Within DFT-r2SCAN, La3Zn2Ga (P4/mmm) is found to have a reflectance dip wavelength of 620 nm and a reflectivity at the dip of 59 %.

Within DFT-r2SCAN, WO2(SeO3) (Cc) is found to have a largest linear electro-optic coefficient of 61.0 pm/V, a (n³r)_max of 698 pm/V and a highest n³r normalized by the relative permittivity in the field direction of 18.1 pm/V.

Fr2BaP2O6 (R-3m) was studied in r²SCAN shifted to the HSE06 gap, where its static refractive index n(0) equals 1.73, its high-frequency dielectric constant equals 2.99, its n(589 nm) equals 1.75, its static electronic birefringence equals 0.005, its Δn(589 nm) equals 0.004 and its Abbe number equals 54.

Ca8AuP5 (I-4) was studied in r²SCAN shifted to the HSE06 gap, where its computed optical absorption onset relative to E_g equals 0.17 eV, its optical absorption edge at 10 μm⁻¹ (direct transitions only) equals 1.92 eV, its absorption coefficient at 589 nm from direct transitions equals 13 per μm and its ideal PCE at 0.5 μm absorber thickness (direct transitions only) equals 23.0 %.

Within DFT-PBEsol, Mg2Hg3ZnS6 (P3m1) (at 2 GPa) is found to have a V/N of 22.7 Å3/atom.

Within DFT-r2SCAN, Cr3FeNi12 (P4/mmm) is found to have a magnetic moment of 0.91 Bohr magnetons per atom.

Within r²SCAN with HSE06 band edges, Ba vacancy in Ba2TiO4 (P21/c) (site 4e at 0.31 0.16 0.07) (remark: further charges may be stable) is found to have a (1-/2-) thermodynamic transition level above the valence band edge of 1.39 eV and a (1-/2-) thermodynamic transition level below the conduction band edge of 4.34 eV.

Experiment gives Fe4O3(AsO4)2 (P-1) a density of 4.862 g/cm³ (angelellite, X-ray density from cell). Within r²SCANh, angelellite (Fe4O3(AsO4)2) (P-1) is found to have a computed smallest direct gap of 2.84 eV, a crystal density of 4.84 g/cc and an E_hull (compound itself excluded from the hull) of 0 meV atom⁻¹.

TiCoPd2 (P4/mmm) was studied in DFT-r2SCAN, where its average net Bader charge per Ti atom equals 1.51 e, its average net Bader charge per Co atom equals -0.05 e and its average net Bader charge per Pd atom equals -0.73 e.

Within G0W0@r²SCAN, Y4Sc3Mg (P-6m2) (start: r²SCAN) is found to have a hot-electron lifetime at 2 eV (G0W0) of 2.7 fs, a single-shot GW inelastic MFP of excited electrons at 2 eV of 0.4 nm, a G0W0 quasiparticle lifetime of holes 2 eV below the Fermi level of 1.5 fs, a G0W0 hole inelastic mean free path at 2 eV of 0.6 nm and a single-shot GW inelastic MFP of excited electrons at 5 eV of 0.2 nm.

TiRu5Al4 (P4/mmm) (at 10 GPa) was studied in PET-OMat-S (machine-learned potential), where its V/N equals 13.2 Å3/atom.

Within DFT-r2SCAN, SrLu2O4 (Pnma) (at 600 K) is found to have an upper cut-off frequency enclosing 50% of the integrated spectral thermal conductivity κ(ω) of 61 cm⁻¹ and an upper cut-off frequency enclosing 90% of the integrated spectral thermal conductivity κ(ω) of 151 cm⁻¹.

Within r²SCAN with spin–orbit coupling, electrons in BaAg2SiTe3Se (P1) (remark: The undoped crystal's own electrons and holes change the coefficient by 10 μV/K or more up to 10¹⁸ per cm³ at 300 K, up to 10¹⁹ at 600 K and up to 10¹⁹ at 900 K, and the second set's often at heavier doping and lower temperature too. Those values, of which some even have their sign reversed, hang on the gap, and on giving electrons and holes the same relaxation time. r2SCAN usually makes a gap too narrow. HSE06 gives these bands a gap of 0.55 eV) is found to have a thermopower S with 1e+18 carriers/cm³ at 900 K of 8 μV/K, a thermopower S with 1e+19 carriers/cm³ at 900 K of -117 μV/K and a thermopower S with 1e+20 carriers/cm³ at 900 K of -157 μV/K.

K2LiRuF6 (I4/mmm) was studied in DFT-r2SCAN, where its density-of-states mass of conduction electrons equals 34 m_e, its electron effective density of states (Nc) at 300 K equals 4.9e+21 cm^-3, its energy distance to the next-lowest conduction band with the same spin orientation equals 1.51 eV, its hole mass equals 8.7 m_e, its hole DOS mass m_dh equals 9.2 m_e and its valence band effective density of states N_v at 300 K equals 7e+20 cm^-3.

Within DFT-r2SCAN, Y3FeAg (P2_1/m) is found to have an electric field gradient V_zz at Fe of -3.70 ×10²¹ V/m², a η of the EFG at Fe of 0.26, an electric field gradient V_zz at Ag of 5.02 ×10²¹ V/m² and a η of the EFG at Ag of 0.84.

Experiment gives MnAl3 (phase not stated) a band gap of 0 eV (metallic, no gap). MnAl3 (I4/mmm) was studied in PBEsol+DMFT at 600 K with a fixed double counting, paramagnetic, where its DMFT-calculated electronic gap of the paramagnet equals 0.0 eV, its largest instantaneous local magnetic moment along one axis from DMFT equals 2.50 Bohr magnetons and its largest PM-state long-lived site magnetic moment along one axis calculated with DMFT equals 1.84 Bohr magnetons.

Within r²SCAN+rVV10, amorphous germanium-arsenic-tellurium-selenium (28 at.% Ge, 41 at.% As, 24 at.% Te and 7 at.% Se) (remark: a learned potential made the glass) is found to have a volumetric mass density of 5.14 g/cc.

ZnInAsTe (R3m) was studied in Boltzmann equation in r²SCAN+rVV10, where its max/min LTC anisotropy at 300 K (DFT-r2SCAN + BTE) equals 1.24, its lowest directional κ_L at 300 K (r2SCAN, phonon BTE) equals 10.56 W m⁻¹ K⁻¹, its mean relative phonon linewidth at 300 K (dispersion-corrected r2SCAN) equals 1.6 % and its orientation-averaged phonon thermal conductivity at 300 K from r²SCAN Boltzmann transport calculations equals 12.28 W m⁻¹ K⁻¹.

C11H12O5 (P1) was studied in r²SCAN+rVV10, where its electron occupation of the 2p subshell per carbon atom equals 2.6, its band center ε_2p − E_VBM of occupied C states equals -5.20 eV, its electron occupation of the 1s subshell per hydrogen atom equals 0.6, its band center ε_1s − E_VBM of occupied H states equals -5.85 eV, its electron occupation of the 2p subshell per oxygen atom equals 4.5 and its band center ε_2p − E_VBM of occupied O states equals -4.80 eV.

MgGe2 (R-3m) was studied in DFT-r2SCAN, where its shortest Ge–Ge bond length equals 2.54 angstrom and its minimum magnesium–germanium bond distance d_min equals 2.87 angstrom.

Ce2Ta2C3(001) surface (C2/m) was studied in RPBE, where its O adsorption energy (RPBE) equals -2.13 eV.

Within PET-MAD-S 1.6 (machine-learned potential), Sr3BiBr3 (Pm-3m) is found to have a longitudinal sound speed in the polycrystalline material of 3.408 km s⁻¹, a transverse elastic wave velocity in the polycrystal of 2.001 km s⁻¹ and a Debye characteristic temperature from elastic data of 195.9 K.

L12 Fe3Pt (Pm-3m) (+1.2% biaxial strain in the (110) plane) was studied in DFT-PBEsol, where its lowest ω_opt(Γ) (< 0 if imaginary) equals 135.6 cm⁻¹.

KInGe2O6 (C2/c) was studied in DFT-r2SCAN, where its K_0 equals 96 GPa.